Mn2Si (Immm) by DFT-r2SCAN → magnetic moment 0.00 μB per atom
low-temperature Mn4Al11 by DFT-r2SCAN → magnetic moment 0.14 μB per atom
SrCo2P2 (I4/mmm) by DFT-PBEsol (remark: the magnetic order is undecided) → magnetic moment 0.00 μB per atom
Li16CuTi5Nb2Si8O39(O2) (P1) by DFT-r2SCAN → magnetic moment 0.00 μB per atom